Simulation summary

At the r2SCAN+rVV10 level, WMoSe4 (No. 187) (at 600 K) shows a median mean free path of heat-carrying phonons of 64 nm, a median group velocity of heat-carrying phonons of 2.7 km s⁻¹ and a median lifetime of heat-carrying phonons of 20 ps.
At the r2SCAN+rVV10 level, indium monotelluride (No. 187) (at 600 K) shows a median mean free path of heat-carrying phonons of 38 nm, a median group velocity of heat-carrying phonons of 1.4 km s⁻¹ and a median lifetime of heat-carrying phonons of 21 ps.
At the r2SCAN level, Y2Pd2O7 (No. 227) (at 600 K) shows a median mean free path of heat-carrying phonons of 55 nm, a median group velocity of heat-carrying phonons of 3.8 km s⁻¹ and a median lifetime of heat-carrying phonons of 15 ps.
At the r2SCAN+U level, Na2Li3FeO4 (No. 58) (at 300 K) shows a median mean free path of heat-carrying phonons of 20 nm, a median group velocity of heat-carrying phonons of 3.8 km s⁻¹ and a median lifetime of heat-carrying phonons of 5.3 ps.
According to r2SCAN, CoCrS3 (No. 11) (at 300 K) has a median mean free path of heat-carrying phonons of 50 nm, a median group velocity of heat-carrying phonons of 3.1 km s⁻¹ and a median lifetime of heat-carrying phonons of 14 ps.
At the r2SCAN level, EuSnTeO6 (No. 149) (at 300 K) shows a median mean free path of heat-carrying phonons of 31 nm, a median group velocity of heat-carrying phonons of 2.6 km s⁻¹ and a median lifetime of heat-carrying phonons of 13 ps.
At the r2SCAN+rVV10 level, K6InTe4Cl (No. 186) (at 300 K) shows a median mean free path of heat-carrying phonons of 15 nm, a median group velocity of heat-carrying phonons of 1.5 km s⁻¹ and a median lifetime of heat-carrying phonons of 8.1 ps.
At the r2SCAN level, ScAlTeO6 (No. 163) (at 600 K) shows a median mean free path of heat-carrying phonons of 20 nm, a median group velocity of heat-carrying phonons of 4.0 km s⁻¹ and a median lifetime of heat-carrying phonons of 4.5 ps.
According to r2SCAN+rVV10, Sr2MgBiSb (Cmc21) (at 300 K) has a median mean free path of heat-carrying phonons of 29 nm, a median group velocity of heat-carrying phonons of 1.6 km s⁻¹ and a median lifetime of heat-carrying phonons of 15 ps.
At the r2SCAN level, CaB2S4 (No. 60) (at 300 K) shows a median mean free path of heat-carrying phonons of 3.2 nm, a median group velocity of heat-carrying phonons of 2.5 km s⁻¹ and a median lifetime of heat-carrying phonons of 1.1 ps.
At the r2SCAN+rVV10 level, BaAsSe3 (No. 14) (at 300 K) shows a median mean free path of heat-carrying phonons of 26 nm, a median group velocity of heat-carrying phonons of 1.5 km s⁻¹ and a median lifetime of heat-carrying phonons of 14 ps.
At the r2SCAN level, BaP10 (No. 36) (at 300 K) shows a median mean free path of heat-carrying phonons of 14 nm, a median group velocity of heat-carrying phonons of 2.2 km s⁻¹ and a median lifetime of heat-carrying phonons of 5.1 ps.
According to r2SCAN+rVV10, magnesium thiogallate (No. 166) (at 600 K) has a median mean free path of heat-carrying phonons of 27 nm, a median group velocity of heat-carrying phonons of 2.7 km s⁻¹ and a median lifetime of heat-carrying phonons of 8.5 ps.
At the r2SCAN level, Hg2GeSiP4 (No. 82) (at 600 K) shows a median mean free path of heat-carrying phonons of 38 nm, a median group velocity of heat-carrying phonons of 2.0 km s⁻¹ and a median lifetime of heat-carrying phonons of 14 ps.
At the r2SCAN+rVV10 level, yttrium iodide (No. 148) (at 300 K) shows a median mean free path of heat-carrying phonons of 14 nm, a median group velocity of heat-carrying phonons of 1.1 km s⁻¹ and a median lifetime of heat-carrying phonons of 11 ps.
At the r2SCAN level, ZnBe3O4 (I-42m) (at 300 K) shows a median mean free path of heat-carrying phonons of 140 nm, a median group velocity of heat-carrying phonons of 4.7 km s⁻¹ and a median lifetime of heat-carrying phonons of 29 ps.
According to r2SCAN+rVV10, monoclinic indium monoselenide (at 600 K) has a median mean free path of heat-carrying phonons of 19 nm, a median group velocity of heat-carrying phonons of 1.8 km s⁻¹ and a median lifetime of heat-carrying phonons of 9.7 ps.
According to r2SCAN, CaBi2O4 (C2/m) (at 300 K) has a median mean free path of heat-carrying phonons of 14 nm, a median group velocity of heat-carrying phonons of 2.2 km s⁻¹ and a median lifetime of heat-carrying phonons of 7.0 ps.
According to r2SCAN, α-strontium metatantalate (at 300 K) has a median mean free path of heat-carrying phonons of 18 nm, a median group velocity of heat-carrying phonons of 2.6 km s⁻¹ and a median lifetime of heat-carrying phonons of 7.2 ps.
According to r2SCAN+U, manganese metavanadate (No. 15) (at 600 K) has a median mean free path of heat-carrying phonons of 1.5 nm, a median group velocity of heat-carrying phonons of 2.5 km s⁻¹ and a median lifetime of heat-carrying phonons of 0.66 ps.
At the r2SCAN+rVV10 level, SrGa2Te4 (No. 66) (at 600 K) shows a median mean free path of heat-carrying phonons of 13 nm, a median group velocity of heat-carrying phonons of 1.6 km s⁻¹ and a median lifetime of heat-carrying phonons of 7.4 ps.
At the r2SCAN level, CuMg2InS4 (No. 121) (at 600 K) shows a median mean free path of heat-carrying phonons of 47 nm, a median group velocity of heat-carrying phonons of 2.7 km s⁻¹ and a median lifetime of heat-carrying phonons of 17 ps.
According to r2SCAN, ReTeS (No. 216) (at 300 K) has a median mean free path of heat-carrying phonons of 120 nm, a median group velocity of heat-carrying phonons of 2.2 km s⁻¹ and a median lifetime of heat-carrying phonons of 52 ps.
According to r2SCAN+U, Sr2CoO2Cl2 (I4/mmm) (at 600 K) has a median mean free path of heat-carrying phonons of 7.7 nm, a median group velocity of heat-carrying phonons of 2.9 km s⁻¹ and a median lifetime of heat-carrying phonons of 2.8 ps.